First-principles data

Q: What does r²SCAN+U give for CoV3(PO4)4 (No. 1)?
A: The magnetization is 0.085 T.